Simulation summary

Within DFT (r2SCAN), AgInS4Te [Imma] is found to have an elastic stiffness constant C11 of 95.5 GPa, an elastic stiffness constant C12 of 40.2 GPa, an elastic stiffness constant C13 of 55.0 GPa, an elastic stiffness constant C22 of 99.3 GPa, an elastic stiffness constant C23 of 56.4 GPa and an elastic stiffness constant C33 of 83.3 GPa.